Computed values

[HSE06 + SOC] ZnO/Mg0.0625Cd0.125Zn0.8125O interface grown on ZnO(0001): electron barrier from ZnO into Mg0.0625Cd0.125Zn0.8125O = -0.210 eV, calculated band gap E_g of ZnO = 2.47 eV, calculated band gap E_g of Mg0.0625Cd0.125Zn0.8125O = 2.22 eV